We ran r2SCAN+rVV10 on K2PdH4 (I4/mmm) and found that its magnetic moment is 0.00 μB/formula unit.
When BeAl2SiO6 (I4_1/amd) is calculated with r2SCAN, the net magnetic moment is 0.00 μB per formula unit.
When Li3Y2AsP2 (R3m) is calculated with r2SCANh, the net magnetic moment is 0.00 μB/formula unit.
When Na2MnSc2S6 (C2/m) is calculated with r2SCAN, the net magnetic moment is 3.00 μB/formula unit.
When Ca2Cu3Zn8Al6 (R-3m) is calculated with r2SCAN, the total magnetization per formula unit is 0.00 Bohr magnetons.
We ran r2SCAN on Ag2MgSiTe4 (I-4) and found that its total magnetic moment is 0.00 μB per formula unit.
We ran r2SCAN on Sc2FeC2 (I4/mmm) and found that its magnetic moment per formula unit is 0.00 μB.
We ran PBE0 on lithium metagermanate (Cmc2_1) and found that its net moment per formula unit is 0.00 μB.
We ran PBEsol on Fe5In2Si (Fmmm) (remark: not the ground state) and found that its magnetic moment is 0.00 μB/formula unit.
We ran LDA on PtCo5 (P-62m) and found that its total magnetic moment is 8.33 μB per formula unit.
When NaHoS2 (R-3m) is calculated with HSEsol (remark: not the ground state), the total spin moment per formula unit is 4.0 μB.
When MnFeNi6 (Fm-3m) is calculated with r2SCAN, the total magnetic moment is 10.87 μB per formula unit.
We ran r2SCAN on AgHg2InSe4 (Cm) and found that its magnetic moment per formula unit is 0.00 μB.
When Eu2NI (R-3m) is calculated with r2SCAN+rVV10, the total magnetic moment per formula unit is 14.0 μB.
When ZrTiO3 (R-3m) is calculated with r2SCAN+U (remark: the magnetic order is undecided), the total spin moment per formula unit is 0.00 μB.
We ran PBEsol on LiTiV2N4 (Cmmm) and found that its magnetic moment is 0.00 μB/formula unit.